DFT results

compound  symmetry  method  result
Zr$_5$As$_3$S  P6$_3$/mcm  r²SCAN  size of the S NMR quadrupolar coupling C$_Q$ 3.96 MHz; maximum sulfur nuclear quadrupole resonance (NQR) frequency 1.98 MHz
BiFeSbO$_6$  P312  r²SCAN+U  size of the O NMR quadrupolar coupling C$_Q$ 6.27 MHz; maximum oxygen nuclear quadrupole resonance (NQR) frequency 1.77 MHz
CaSc$_2$In$_2$  P4/mbm  r²SCAN  size of the Sc NMR quadrupolar coupling C$_Q$ 14.6 MHz; maximum scandium nuclear quadrupole resonance (NQR) frequency 2.90 MHz; principal EFG component V$_{zz}$ at the In site -16.2 ×10²¹ V/m²; EFG asymmetry parameter η at the In site 0.33; size of the In NMR quadrupolar coupling C$_Q$ 302 MHz; maximum indium nuclear quadrupole resonance (NQR) frequency 49.8 MHz
KGaCl4  Pnna  r²SCAN+rVV10  size of the Ga NMR quadrupolar coupling C$_Q$ 5.77 MHz; maximum gallium nuclear quadrupole resonance (NQR) frequency 3.00 MHz
LaIr6Ge3Si  P-6m2  r²SCAN  size of the Ge NMR quadrupolar coupling C$_Q$ 31.7 MHz; maximum germanium nuclear quadrupole resonance (NQR) frequency 5.11 MHz; EFG asymmetry parameter η at the Si site 0.00
Cu2Al  I4/mmm  r²SCAN  size of the Al NMR quadrupolar coupling C$_Q$ 1.97 MHz; maximum aluminum nuclear quadrupole resonance (NQR) frequency 0.591 MHz
LaNi$_3$Pt$_2$  P6/mmm  r²SCAN  size of the Ni NMR quadrupolar coupling C$_Q$ 6.60 MHz; maximum nickel nuclear quadrupole resonance (NQR) frequency 3.52 MHz
Pd$_2$ZnAl$_3$  P4/mmm  r²SCAN  size of the Zn NMR quadrupolar coupling C$_Q$ 10.6 MHz; maximum zinc nuclear quadrupole resonance (NQR) frequency 3.17 MHz
CsSbH$_2$Br$_8$  P$\bar{1}$  r²SCAN+rVV10  size of the Sb NMR quadrupolar coupling C$_Q$ 31.2 MHz; maximum antimony nuclear quadrupole resonance (NQR) frequency 8.91 MHz; principal EFG component V$_{zz}$ at the H site 1.51 ×10²¹ V/m²; EFG asymmetry parameter η at the H site 0.02; size of the H NMR quadrupolar coupling C$_Q$ 0.105 MHz; maximum hydrogen nuclear quadrupole resonance (NQR) frequency 0.079 MHz
Mg30MnCrO32  P4/mmm  r²SCAN+U  size of the Cr NMR quadrupolar coupling C$_Q$ 36.4 MHz; maximum chromium nuclear quadrupole resonance (NQR) frequency 18.2 MHz
Ti$_2$PdPt$_5$  Pbam  r²SCAN  size of the Pd NMR quadrupolar coupling C$_Q$ 93.2 MHz; maximum palladium nuclear quadrupole resonance (NQR) frequency 27.9 MHz
NdCo4B4  No. 86  r²SCAN  size of the B NMR quadrupolar coupling C$_Q$ 1.15 MHz; maximum boron nuclear quadrupole resonance (NQR) frequency 0.604 MHz
RbNa3Cu2P2  Pm  r²SCAN  size of the Cu NMR quadrupolar coupling C$_Q$ 52.7 MHz; maximum copper nuclear quadrupole resonance (NQR) frequency 26.5 MHz
NbV$_2$B$_4$  Immm  r²SCAN  size of the V NMR quadrupolar coupling C$_Q$ 2.48 MHz; maximum vanadium nuclear quadrupole resonance (NQR) frequency 0.526 MHz
Y$_3$AlN  Cmcm  r²SCAN  size of the N NMR quadrupolar coupling C$_Q$ 0.102 MHz; maximum nitrogen nuclear quadrupole resonance (NQR) frequency 0.081 MHz
Zr$_2$NbPt  P4/mmm  r²SCAN  size of the Nb NMR quadrupolar coupling C$_Q$ 45.9 MHz; maximum niobium nuclear quadrupole resonance (NQR) frequency 7.66 MHz
NaLa$_3$SiS$_7$  P6$_3$  r²SCAN  size of the La NMR quadrupolar coupling C$_Q$ 39.1 MHz; maximum lanthanum nuclear quadrupole resonance (NQR) frequency 7.49 MHz; principal EFG component V$_{zz}$ at the Si site -0.99 ×10²¹ V/m²; EFG asymmetry parameter η at the Si site 0.00
Zr4RuRh3  I4/mmm  r²SCAN  size of the Ru NMR quadrupolar coupling C$_Q$ 5.51 MHz; maximum ruthenium nuclear quadrupole resonance (NQR) frequency 1.65 MHz
VSbO$_4$  Pnna  r²SCAN  size of the Sb NMR quadrupolar coupling C$_Q$ 424 MHz; maximum antimony nuclear quadrupole resonance (NQR) frequency 125 MHz
BaZnCl4  Pbcn  r²SCAN+rVV10  size of the Zn NMR quadrupolar coupling C$_Q$ 4.89 MHz; maximum zinc nuclear quadrupole resonance (NQR) frequency 1.43 MHz
LaMg$_{11}$Ni  C2/m  r²SCAN  size of the Ni NMR quadrupolar coupling C$_Q$ 4.60 MHz; maximum nickel nuclear quadrupole resonance (NQR) frequency 2.59 MHz
Ra$_2$GaGeN  P2$_1$/m  r²SCAN+rVV10  size of the Ge NMR quadrupolar coupling C$_Q$ 23.6 MHz; maximum germanium nuclear quadrupole resonance (NQR) frequency 3.89 MHz; principal EFG component V$_{zz}$ at the N site -2.81 ×10²¹ V/m²; EFG asymmetry parameter η at the N site 0.45; size of the N NMR quadrupolar coupling C$_Q$ 1.39 MHz; maximum nitrogen nuclear quadrupole resonance (NQR) frequency 1.20 MHz
SmTiGe  P4/nmm  r²SCAN  size of the Ge NMR quadrupolar coupling C$_Q$ 9.73 MHz; maximum germanium nuclear quadrupole resonance (NQR) frequency 1.62 MHz
Rb$_2$MgCl$_4$  I4/mmm  r²SCAN+rVV10  size of the Mg NMR quadrupolar coupling C$_Q$ 1.93 MHz; maximum magnesium nuclear quadrupole resonance (NQR) frequency 0.579 MHz
KMgPO$_4$·6H$_2$O  Pmn2$_1$  r²SCAN+rVV10  size of the Mg NMR quadrupolar coupling C$_Q$ 4.06 MHz; maximum magnesium nuclear quadrupole resonance (NQR) frequency 1.18 MHz; principal EFG component V$_{zz}$ at the P site -0.79 ×10²¹ V/m²; EFG asymmetry parameter η at the P site 0.78
RbCrVI$_6$  P312  r²SCAN+U+rVV10  size of the Cr NMR quadrupolar coupling C$_Q$ 0.847 MHz; maximum chromium nuclear quadrupole resonance (NQR) frequency 0.424 MHz; principal EFG component V$_{zz}$ at the V site 0.30 ×10²¹ V/m²; EFG asymmetry parameter η at the V site 0.00; size of the V NMR quadrupolar coupling C$_Q$ 0.374 MHz; maximum vanadium nuclear quadrupole resonance (NQR) frequency 0.080 MHz
La4InBiN  Cmcm  r²SCAN+rVV10  size of the Bi NMR quadrupolar coupling C$_Q$ 116 MHz; maximum bismuth nuclear quadrupole resonance (NQR) frequency 18.8 MHz; principal EFG component V$_{zz}$ at the N site 2.36 ×10²¹ V/m²; EFG asymmetry parameter η at the N site 0.08; size of the N NMR quadrupolar coupling C$_Q$ 1.16 MHz; maximum nitrogen nuclear quadrupole resonance (NQR) frequency 0.895 MHz
AcZnIO$_6$  P312  r²SCAN  size of the O NMR quadrupolar coupling C$_Q$ 8.50 MHz; maximum oxygen nuclear quadrupole resonance (NQR) frequency 2.52 MHz
ZrInAl  I4$_1$/amd  r²SCAN  size of the In NMR quadrupolar coupling C$_Q$ 202 MHz; maximum indium nuclear quadrupole resonance (NQR) frequency 31.7 MHz; principal EFG component V$_{zz}$ at the Al site 3.39 ×10²¹ V/m²; EFG asymmetry parameter η at the Al site 0.39; size of the Al NMR quadrupolar coupling C$_Q$ 12.0 MHz; maximum aluminum nuclear quadrupole resonance (NQR) frequency 3.50 MHz
CsRb$_2$TaPo$_4$  I$\bar{4}$2m  r²SCAN+rVV10  size of the Rb NMR quadrupolar coupling C$_Q$ 15.9 MHz; maximum rubidium nuclear quadrupole resonance (NQR) frequency 8.01 MHz; principal EFG component V$_{zz}$ at the Ta site -0.53 ×10²¹ V/m²; EFG asymmetry parameter η at the Ta site 0.00; size of the Ta NMR quadrupolar coupling C$_Q$ 40.9 MHz; maximum tantalum nuclear quadrupole resonance (NQR) frequency 8.77 MHz
NbIrIn  P$\bar{6}$2m  r²SCAN  size of the In NMR quadrupolar coupling C$_Q$ 221 MHz; maximum indium nuclear quadrupole resonance (NQR) frequency 36.8 MHz
Rb4CaPu3O12  Im-3m  r²SCAN+U  size of the Ca NMR quadrupolar coupling C$_Q$ 0.089 MHz; maximum calcium nuclear quadrupole resonance (NQR) frequency 0.019 MHz